DFT results

vdW-DF2 predicts that PtPdCuSn in I-4m2 has a ρλ figure of merit for basal-plane transport of 15.93 10⁻¹⁶ Ω m² and a ρ × λ parallel to the c axis of 8.166 10⁻¹⁶ Ω m².
r²SCAN gives SrAuNiZn in R3m a ρλ figure of merit for basal-plane transport of 11.11 10⁻¹⁶ Ω m² and a ρ × λ parallel to the c axis of 37.14 10⁻¹⁶ Ω m².
optB86b-vdW gives α-Ti a ρλ figure of merit for basal-plane transport of 12.69 10⁻¹⁶ Ω m² and a ρ × λ parallel to the c axis of 9.876 10⁻¹⁶ Ω m².
r²SCAN predicts that Pt2Ge in I4/mmm (in the Pt2Si lattice) has a ρλ figure of merit for basal-plane transport of 17.74 10⁻¹⁶ Ω m² and a ρ × λ parallel to the c axis of 6.268 10⁻¹⁶ Ω m².
BEEF-vdW predicts that HfCuAg in I4mm (in the HfAuAg lattice) has a ρλ figure of merit for basal-plane transport of 17.84 10⁻¹⁶ Ω m² and a ρ × λ parallel to the c axis of 43.08 10⁻¹⁶ Ω m².